Computed values

Q: What does rVV10 give for Ti2SnPtS8 in P3m1?
A: The elastic stiffness constant C44 is 11.56 GPa and the Poisson's ratio from the Hill-averaged bulk and shear moduli is 0.255.

Task: estimate the r²SCAN result for YMg2Cu2 in P21/m, #11.
Answer: average Bader charge of Y 1.52 e, average Bader charge of Mg 1.36 e and average Bader charge of Cu -2.12 e

Q: What does r²SCAN give for Ni3Zn2Ga in P4/mmm?
A: The Ni-3d N(E_F) per eV per Ni atom is 0.56, the Zn-3d N(E_F) per eV per Zn atom is 0.010, the Ga-4s N(E_F) per eV per Ga atom is 0.036 and the Ga-4p N(E_F) per eV per Ga atom is 0.30.

Task: estimate the r²SCAN result for a magnesium substitutional on silicon complexed with silicon on the carbon site (Mg_Si–Si_C) in 4H-silicon carbide in P63mc, #186 (remark: Mg_Si–Si_C(+4) may not be converged).
Answer: transition level (+4/+3) above E_v 0.28 eV

Q: What does r²SCAN+U give for CeOCl in P4/nmm?
A: The highest lattice vibrational frequency is 539 cm⁻¹, the zone-center wavenumber ν_LO of the highest longitudinal mode is 535 cm⁻¹, the first moment of the normalized phonon density of states is 223 cm⁻¹, the Debye temperature from the mean phonon frequency is 428 K, the largest frequency gap in the phonon band structure is 43 cm⁻¹ and the zero-point energy (ZPE) is 41.5 meV atom⁻¹.

Task: estimate the r²SCAN result for SrPdPt2Si2 in P-3m1, #164.
Answer: shear modulus μ 44.3 GPa, Young modulus 118 GPa, Poisson's ratio 0.33, calculated density 9.56 g/cc, inverse volume compressibility 109 GPa and elastic anisotropy (universal index) 1.1

Q: What does r²SCAN give for Y3Fe2In in P4/mmm, #123 (remark: doubtful: it relaxed to a cell whose proportions differ from the given one's by over 8%)?
A: The volume per atom is 23 A^3/atom.

Q: What does r²SCAN give for Ca2Mg3In in R-3m, #166?
A: The Ca-3d N(E_F) per eV per Ca atom is 0.74, the In-5s N(E_F) per eV per In atom is 0.050 and the In-5p N(E_F) per eV per In atom is 0.54.